At the SG4 level, Ni3ZnAl2 (P4/mmm) shows a conventional cell volume (6 atoms) of 70.09 Å³ and a volume per atom of 11.68 Å³.
At the r2SCAN level, FeIr2Zn (#187) shows a conventional cell volume (Z = 1) of 54.44 Å³.